First-principles data

compound; space group; theory; result; measured
Rb2NaTlF6; Fm-3m; DFT (r2SCAN); "rigidity modulus 22.3 GPa; Young's modulus 56.9 GPa; Poisson coefficient 0.28; density ρ 5.01 g/cm^3; bulk modulus under hydrostatic loading 42.4 GPa; universal anisotropic index 0.35"; -
AlNiZr₂; P1̄; DFT (r2SCAN); "rigidity modulus 40.7 GPa; Young's modulus 110 GPa; Poisson coefficient 0.35; density ρ 6.22 g/cm^3; bulk modulus under hydrostatic loading 123 GPa; universal anisotropic index 1.8"; -
Zr3Fe3BeSi2; P-62m; DFT (r2SCAN); "rigidity modulus 83 GPa; Young's modulus 208 GPa"; -
VAgTe₄; C2/m; r2SCAN+rVV10; "rigidity modulus 19.9 GPa; Young's modulus 50.1 GPa; Poisson coefficient 0.26; density ρ 6.71 g/cm^3; bulk modulus under hydrostatic loading 34.5 GPa; universal anisotropic index 0.60"; -
V₂In₂O₇; Fd3̄m; r2SCAN+U+rVV10; "rigidity modulus 70 GPa; Young's modulus 190 GPa"; -
HfMn2Ga5; I4/mmm; DFT (r2SCAN); "rigidity modulus 68 GPa; Young's modulus 167 GPa"; -
Ga₃Zn₃Mg₂; Pmmm; DFT (r2SCAN); "rigidity modulus 23.7 GPa; Young's modulus 63.5 GPa; Poisson coefficient 0.34; density ρ 5.68 g/cm^3; bulk modulus under hydrostatic loading 65.7 GPa; universal anisotropic index 0.81"; -
Rh5CuAl6; Immm; DFT (r2SCAN); "rigidity modulus 85.0 GPa; Young's modulus 223 GPa; Poisson coefficient 0.31; density ρ 7.75 g/cm^3; bulk modulus under hydrostatic loading 199 GPa; universal anisotropic index 1.3"; -
Al4SbAs3; P-43m; r2SCAN+rVV10; "rigidity modulus 40.7 GPa; Young's modulus 102 GPa; Poisson coefficient 0.26; density ρ 3.89 g/cm^3; bulk modulus under hydrostatic loading 71.0 GPa; universal anisotropic index 0.50"; -
Sr3Pd2; R-3; r2SCAN+rVV10; "rigidity modulus 17 GPa; Young's modulus 43 GPa"; -
Au₃Yb₇; P6₃mc; DFT (r2SCAN); "rigidity modulus 12.6 GPa; Young's modulus 34.0 GPa; Poisson coefficient 0.35; density ρ 10.5 g/cm^3; bulk modulus under hydrostatic loading 38.5 GPa; universal anisotropic index 0.21"; -
C₇H₁₃EuN₂O₁₂; P1̄; r2SCAN+rVV10; "rigidity modulus 11.0 GPa; Young's modulus 29.7 GPa; Poisson coefficient 0.35; density ρ 2.47 g/cm^3; bulk modulus under hydrostatic loading 28.1 GPa; universal anisotropic index 9.0"; -
Nb4MoRu3; Pmmm; DFT (r2SCAN); "rigidity modulus 77.9 GPa; Young's modulus 211 GPa; Poisson coefficient 0.35; density ρ 10 g/cm^3; bulk modulus under hydrostatic loading 242 GPa; universal anisotropic index 0.11"; -
Zn₅TeSe₄; I4̄; r2SCAN+rVV10; "rigidity modulus 29 GPa; Young's modulus 75 GPa"; -
Sr₂CuP₂O₈; C2/m; DFT (r2SCAN); "rigidity modulus 31.2 GPa; Young's modulus 82.1 GPa; Poisson coefficient 0.31; density ρ 3.85 g/cm^3; bulk modulus under hydrostatic loading 71.6 GPa; universal anisotropic index 1.7"; -
In₂SiF₆; Fm3̄m; r2SCAN+rVV10; "rigidity modulus 3 GPa; Young's modulus 10 GPa"; -
AgAsOSe; P2₁; DFT (r2SCAN); "rigidity modulus 8.8 GPa; Young's modulus 23.4 GPa; Poisson coefficient 0.33; density ρ 5.46 g/cm^3; bulk modulus under hydrostatic loading 20.1 GPa; universal anisotropic index 1.7"; -
Ir₂Ho₃Ge₃; Cmcm; DFT (r2SCAN); "rigidity modulus 58.6 GPa; Young's modulus 151 GPa; Poisson coefficient 0.29; density ρ 11.5 g/cm^3; bulk modulus under hydrostatic loading 120 GPa; universal anisotropic index 0.06"; -
AlCu₄Y₅; P4/mmm; DFT (r2SCAN); "rigidity modulus 36.9 GPa; Young's modulus 94.5 GPa; Poisson coefficient 0.28; density ρ 5.65 g/cm^3; bulk modulus under hydrostatic loading 72.3 GPa; universal anisotropic index 0.10"; -
WLaON₂; P2₁/c; DFT (r2SCAN); "rigidity modulus 104 GPa; Young's modulus 270 GPa; Poisson coefficient 0.30; density ρ 9.57 g/cm^3; bulk modulus under hydrostatic loading 225 GPa; universal anisotropic index 0.10"; -
Li₂Fe₃P₄O₁₄; P2₁/c; r2SCAN+U; "rigidity modulus 41.1 GPa; Young's modulus 105 GPa; Poisson coefficient 0.28; density ρ 3.41 g/cm^3; bulk modulus under hydrostatic loading 80.3 GPa; universal anisotropic index 0.83"; -
PrBa₂SbO₆; Fm3̄m; DFT (r2SCAN); "rigidity modulus 64.7 GPa; Young's modulus 167 GPa; Poisson coefficient 0.29; density ρ 6.52 g/cm^3; bulk modulus under hydrostatic loading 135 GPa; universal anisotropic index 0.84"; density 6.676 g/cm³
SnPt₂S₆; C2/m; r2SCAN+rVV10; "rigidity modulus 27.7 GPa; Young's modulus 69.1 GPa; Poisson coefficient 0.25; density ρ 6.27 g/cm^3; bulk modulus under hydrostatic loading 31.8 GPa; universal anisotropic index 5.4"; -
Ti₆RhS₁₂; C2/m; DFT (r2SCAN); "rigidity modulus 45.2 GPa; Young's modulus 110 GPa; Poisson coefficient 0.22; density ρ 3.71 g/cm^3; bulk modulus under hydrostatic loading 62.4 GPa; universal anisotropic index 0.56"; -
MnV3O9; C2/c; r2SCAN+U; "rigidity modulus 25.0 GPa; Young's modulus 62.3 GPa; Poisson coefficient 0.25; density ρ 2.99 g/cm^3; bulk modulus under hydrostatic loading 38.3 GPa; universal anisotropic index 0.61"; -
InAu₂Sc₂; P4/mbm; DFT (r2SCAN); "rigidity modulus 46.5 GPa; Young's modulus 122 GPa; Poisson coefficient 0.31; density ρ 9.83 g/cm^3; bulk modulus under hydrostatic loading 104 GPa; universal anisotropic index 0.27"; -
Mn₆GePo₄; P4/nmm; r2SCAN+rVV10; "rigidity modulus 16 GPa; Young's modulus 40 GPa"; -
RbDyZnTe3; Cmcm; r2SCAN+rVV10; "rigidity modulus 13.6 GPa; Young's modulus 34.3 GPa; Poisson coefficient 0.26; density ρ 5.73 g/cm^3; bulk modulus under hydrostatic loading 22.0 GPa; universal anisotropic index 3.0"; -
SnErLi; P6₃mc; DFT (r2SCAN); "rigidity modulus 47.8 GPa; Young's modulus 113 GPa; Poisson coefficient 0.18; density ρ 7.21 g/cm^3; bulk modulus under hydrostatic loading 59.0 GPa; universal anisotropic index 0.09"; -
BSe; R-3m; DFT (r2SCAN); "rigidity modulus 31 GPa; Young's modulus 72 GPa"; -
In₆CuNi₂; I4/mmm; DFT (r2SCAN); "rigidity modulus 39 GPa; Young's modulus 102 GPa"; -
CaScZn2; P4/mmm; DFT (r2SCAN); "rigidity modulus 36.8 GPa; Young's modulus 90.3 GPa; Poisson coefficient 0.23; density ρ 4.24 g/cm^3; bulk modulus under hydrostatic loading 55.0 GPa; universal anisotropic index 0.84"; -